DFT results

When S vacancy in Dy2OS2 (P21/c) (site 4e at 0.42 0.22 0.47, in the growth that favours it most) is calculated with r2SCAN with HSE06 band edges (remark: further charges may be stable), the formation energy with Fermi level in mid gap is 0.77 eV.

We ran r2SCAN with HSE06 band edges on the H_i defect in T-YNbO4 (in the growth that favours it most) and found that its formation energy with Fermi level in mid gap is 0.93 eV.

When the N_S defect in monoclinic Sc2S3 (C2/m, monoclinic) (site 4i at 0.26 0 0.76, in the growth that favours it most) is calculated with r2SCAN with HSE06 band edges, the formation energy with Fermi level in mid gap is 1.61 eV.

We ran r2SCAN with HSE06 band edges on Sc vacancy in MgScGaO4 (Imma) (in the growth that favours it most) and found that its formation energy with Fermi level in mid gap is 3.37 eV.

When the H_i defect in trigonal AgScP2Se6 (P-31c, trigonal) (in the growth that favours it most) is calculated with r2SCAN+rVV10 with HSE06 band edges, the formation energy with Fermi level in mid gap is 1.41 eV.

When the Eu_La defect in double perovskite La2ZnPtO6 (in the growth that favours it most) is calculated with r2SCAN with HSE06 band edges, the formation energy with Fermi level in mid gap is 0.16 eV.

We ran r2SCAN+rVV10 with HSE06 band edges on the Sb_Bi defect in monoclinic BiSb3Te6 (Cm, monoclinic) (in the growth that favours it most) and found that its formation energy with Fermi level in mid gap is -0.06 eV.

We ran r2SCAN+rVV10 with HSE06 band edges on Cl on S's site in Ba3ThSe5S2 (Imm2) (in the growth that favours it most) and found that its formation energy with Fermi level in mid gap is 0.59 eV.